crystal & symmetry & method & cell volume [Å³] & number of atoms in the cell \\
\hline
tungsten monocarbide & Fm$\bar{3}$m, cubic & DFT-PBEsol & 82.04 & 8 \\